Al3In2GaP3As3 [Cm, #8] was studied in DFT-PBEsol, where its volume of the unit cell equals 555.4 Å³ and its number of atoms in the cell equals 24.